La2Se2S (space group Ibam)
functional: r2SCAN+rVV10
electron mass (along b): 0.34 m_e
electron mass (along c): 0.42 m_e
electron mass (along a): 1.0 m_e

BaLaAgS3 (space group Pnma, #62)
functional: r2SCAN+rVV10
electron mass (along b): 0.64 m_e
electron mass (along a): 1.3 m_e
electron mass (along c): 2.5 m_e

Ge2BrF4 (space group C2, #5)
functional: r2SCAN+rVV10
electron mass (at 27° from the normal to the ab plane): 0.61 m_e
electron mass (at 2° from [10−1]): 0.89 m_e
electron mass (along b): 0.98 m_e

orthorhombic ZnSnN2 (space group Pna21)
functional: r²SCAN
electron mass (along c): 0.080 m_e
electron mass (along b): 0.084 m_e
electron mass (along a): 0.086 m_e

Li2YNpCl8 (space group P2/m)
functional: r2SCAN+rVV10
electron mass (at 19° from [101]): 15 m_e
electron mass (at 17° from [10−1]): 47 m_e

K2GeS6O21 (space group P-3)
functional: r²SCAN
electron mass (in the ab plane): 2.3 m_e
electron mass (along c): 6.5 m_e

BaAl2(P2O7)2 (space group P-1, #2)
functional: r²SCAN
electron mass (at 3° from [10−1]): 0.61 m_e
electron mass (at 19° from [111]): 0.70 m_e
electron mass (at 10° from [1−11]): 0.74 m_e

Tl2CdBr4 (space group Pbam, #55)
functional: r2SCAN+rVV10
electron mass (along c): 0.33 m_e
electron mass (along a): 1.3 m_e
electron mass (along b): 3.1 m_e

K2Cu2NpTe4 (space group C2/m, #12)
functional: r2SCAN+rVV10
electron mass (at 2° from a): 1.3 m_e
electron mass (along b): 6.2 m_e
electron mass (at 2° from the normal to the ab plane): 25 m_e

C6H17BClN (space group P21)
functional: r2SCAN+rVV10
electron mass (at 8° from c): 0.78 m_e
electron mass (along b): 1.3 m_e
electron mass (at 8° from the normal to the bc plane): 1.7 m_e

Cs2TiSe2S (space group P-1, #2)
functional: r2SCAN+rVV10
electron mass (along a): 4.8 m_e

Cs3NaCr2Br9 (space group P-3m1, #164)
functional: r2SCAN+U+rVV10
electron mass (in the ab plane): 0.45 m_e
electron mass (along c): 0.63 m_e

Pb2PdF6 (space group Cmce, #64)
functional: r²SCAN
electron mass (along a): 1.7 m_e
electron mass (along c): 2.1 m_e
electron mass (along b): 2.3 m_e

CsTiPo2 (space group C2/c)
functional: r2SCAN+rVV10
electron mass (along c): 0.54 m_e

Na4MnCl6F (space group I-4m2)
functional: r2SCAN+U+rVV10
electron mass (in the ab plane): 5.6 m_e
electron mass (along c): 1.7 m_e

Ca2Sn3O8 (space group C2/m, #12)
functional: r²SCAN
electron mass (along b): 0.33 m_e
electron mass (at 5° from c): 0.38 m_e
electron mass (at 5° from the normal to the bc plane): 0.44 m_e

Rb2LiMnBr5 (space group Cmc21, #36)
functional: r2SCAN+U+rVV10
electron mass (along a): 0.46 m_e
electron mass (along b): 0.90 m_e
electron mass (along c): 1.2 m_e

MgMnGe2O6 (space group C2/c, #15)
functional: r2SCAN+U
electron mass (at 6° from c): 0.35 m_e
electron mass (at 6° from the normal to the bc plane): 0.38 m_e
electron mass (along b): 0.40 m_e

C44H22F4N4 (space group P-1, #2)
functional: r2SCAN+rVV10
electron mass (at 2° from a): 0.94 m_e
electron mass (at 5° from the normal to the ab plane): 4.5 m_e
electron mass (at 5° from b): 38 m_e

LuInBr6 (space group C2)
functional: r2SCAN+rVV10
electron mass (at 18° from the normal to the bc plane): 0.67 m_e
electron mass (along b): 0.79 m_e
electron mass (at 18° from c): 1.7 m_e

C10H8CaF4O6 (space group C2/c)
functional: r2SCAN+rVV10
electron mass (along [101]): 2.5 m_e
electron mass (along b): 2.6 m_e
electron mass (at 19° from [10−1]): 14 m_e

lutetium molybdate (space group C2/c, #15)
functional: r²SCAN
electron mass (normal to the bc plane): 2.1 m_e
electron mass (along b): 5.2 m_e
electron mass (along c): 6.8 m_e

Na4NiSeO6 (space group C2)
functional: r2SCAN+U
electron mass (at 7° from [101]): 0.49 m_e
electron mass (along b): 0.54 m_e
electron mass (at 10° from [10−1]): 0.56 m_e

HAs2PO6 (space group P21/c, #14)
functional: r2SCAN+rVV10
electron mass (at 11° from c): 0.75 m_e
electron mass (at 11° from the normal to the bc plane): 1.4 m_e
electron mass (along b): 4.1 m_e